DFT results

Crystal	Space group	System	Functional	Remark	Midgap formation energy [eV]
AgZn2AlSe4	I-42m	Mg on Al's site, in the growth that favours it most	r2SCAN with HSE06 band edges	-	0.31
monoclinic ZnAu2F8	P21/c	antisite Zn on the Au sublattice, in the growth regime where the defect forms most readily	r2SCAN with HSE06 band edges	further charges may be stable	1.32
trigonal GaGeO3	P-31m	missing Ga atom, in the growth regime where the defect forms most readily	r2SCAN with HSE06 band edges	-	6.92
monoclinic RuPSe	P21/c	H interstitial, in the growth regime where the defect forms most readily	r2SCAN with HSE06 band edges	further charges may be stable	1.48
BaAl2O(BO3)2	R32	Ba vacancy, in the growth that favours it most	r2SCAN with HSE06 band edges	further charges may be stable	1.98
Dy2O3	Ia-3	As on Dy's site, site 8a at 0 0 0, in the growth that favours it most	r2SCAN with HSE06 band edges	-	1.64
cubic ordered AlSb0.125As0.875	F-43m	Sb-site C, in the growth regime where the defect forms most readily	r2SCAN with HSE06 band edges	-	0.53
tetragonal CuGa3As2Se2	P-4m2	Ga-site Si, Wyckoff position 1d (0, 0, 0.5), growth conditions most favorable for the defect	r2SCAN with HSE06 band edges	-	0.39
cubic TiSiO4	F-43m	antisite Si on the Ti sublattice, in the growth regime where the defect forms most readily	r2SCAN with HSE06 band edges	-	-0.01
rhombohedral ZrS2	R-3m	Zr-site Er, in the growth regime where the defect forms most readily	r2SCAN+rVV10 with HSE06 band edges	-	0.97
tetragonal Cd3BeS4	I-42m	Cd-site Li, under growth conditions most conducive to the defect, on the 2a site at (0, 0, 0)	r2SCAN with HSE06 band edges	-	0.15
cubic AlN	F-43m	N self-interstitial, in the growth regime where the defect forms most readily	r2SCAN with HSE06 band edges	further charges may be stable	5.79
monoclinic Cu2HgSiSe3S	Cm	Si-site Al, in the growth regime where the defect forms most readily	r2SCAN with HSE06 band edges	-	0.54
antiperovskite Sr3SnO	Pm-3m	O-site Cl, in the growth regime where the defect forms most readily	r2SCAN+rVV10 with HSE06 band edges	further charges may be stable	1.17
Cs2Ac2ZrSe6	C2/m	interstitial H, in the growth that favours it most	r2SCAN+rVV10 with HSE06 band edges	-	1.41
orthorhombic CdZn4Se4S	Imm2	antisite S on the Se sublattice, Wyckoff position 4d (0, 0.1, 0.28), growth conditions most favorable for the defect	r2SCAN with HSE06 band edges	-	0.13